Calculated properties

* AuGeS (Pmn21), at 600 K: r²SCAN phonon frequency below which 50% of the heat is carried for a grain size of 100 nm 48 cm-1, phonon frequency below which 90% of the heat is carried for a grain size of 100 nm 143 cm-1
* UMgB2O7 (Pbcm), at 600 K: r²SCAN phonon frequency below which 50% of the heat is carried for a grain size of 100 nm 58 cm-1, phonon frequency below which 90% of the heat is carried for a grain size of 100 nm 272 cm-1
* SmLiO2 (P21/c), at 300 K: r²SCAN phonon frequency below which 50% of the heat is carried for a grain size of 100 nm 65 cm-1, phonon frequency below which 90% of the heat is carried for a grain size of 100 nm 398 cm-1
* Zr2Ni2AlSb (I-42d), at 300 K: r²SCAN phonon frequency below which 50% of the heat is carried for a grain size of 100 nm 93 cm-1, phonon frequency below which 90% of the heat is carried for a grain size of 100 nm 170 cm-1
* Ga3VO7 (R3m), at 300 K: r²SCAN phonon frequency below which 50% of the heat is carried for a grain size of 100 nm 84 cm-1, phonon frequency below which 90% of the heat is carried for a grain size of 100 nm 258 cm-1
* Ni2O5S (C2/m), at 300 K: r²SCAN+U phonon frequency below which 50% of the heat is carried for a grain size of 100 nm 66 cm-1, phonon frequency below which 90% of the heat is carried for a grain size of 100 nm 321 cm-1
* Fe2Cs3S4 (Pnma), at 300 K: r²SCAN+rVV10 phonon frequency below which 50% of the heat is carried for a grain size of 100 nm 46 cm-1, phonon frequency below which 90% of the heat is carried for a grain size of 100 nm 167 cm-1
* Sn2BeMgP4 (I-4), at 300 K: r²SCAN phonon frequency below which 50% of the heat is carried for a grain size of 100 nm 70 cm-1, phonon frequency below which 90% of the heat is carried for a grain size of 100 nm 166 cm-1
* CrIn2S4 (Imma), at 300 K: r²SCAN phonon frequency below which 50% of the heat is carried for a grain size of 100 nm 51 cm-1, phonon frequency below which 90% of the heat is carried for a grain size of 100 nm 155 cm-1
* half-Heusler NiLuSb (F-43m), at 600 K: r²SCAN phonon frequency below which 50% of the heat is carried for a grain size of 100 nm 75 cm-1, phonon frequency below which 90% of the heat is carried for a grain size of 100 nm 149 cm-1
* theta-alumina, at 300 K: r²SCAN phonon frequency below which 50% of the heat is carried for a grain size of 100 nm 218 cm-1, phonon frequency below which 90% of the heat is carried for a grain size of 100 nm 416 cm-1
* NaBa2IO6 (Fm-3m), at 600 K: r²SCAN phonon frequency below which 50% of the heat is carried for a grain size of 100 nm 68 cm-1, phonon frequency below which 90% of the heat is carried for a grain size of 100 nm 288 cm-1